GGA-PBEsol predicts that lanthanum oxyselenide (P-3m1) (+2.25% uniaxial strain along [0001], other dimensions held) (remark: doubtful) has an electron effective mass m* of 0.81 m_0. revTPSS predicts that ordered Mg0.5Zn0.5Se (P3m1) has an electron effective mass m* of 0.14 m_0. GGA-PBEsol gives CaZn2P2 (calcium zinc phosphide) (P-3m1) an electron effective mass m* of 0.33 m_0. AM05 predicts that La2Se2S (P-3m1) has an electron effective mass m* of 0.55 m_0. GGA-PBE predicts that CdZn3O4 (P-43m) (on the lattice of MgZn3O4) has an electron effective mass m* of 0.08 m_0. r²SCAN gives SrCAs2 (R-3m) (remark: doubtful) an electron effective mass m* of 0.29 m_0. r²SCAN predicts that rubidium hexafluorosilicate (Fm-3m) has an electron effective mass m* of 0.53 m_0. SCAN gives T2-MgAl2C2 an electron effective mass m* of 0.36 m_0.